DFT results

r2SCAN predicts that HfTa$_{2}$Ru$_{3}$ in P4/mmm, #123 has a colour CIELAB (L*) of 75, a colour CIELAB (a*) of -2, a colour CIELAB (b*) of -5 and a colour CIELAB (C*) of 5. r2SCAN predicts that Y$_{2}$PdCuGa$_{4}$ in Amm2, #38 has a colour CIELAB (L*) of 78, a colour CIELAB (a*) of 2, a colour CIELAB (b*) of 3 and a colour CIELAB (C*) of 4.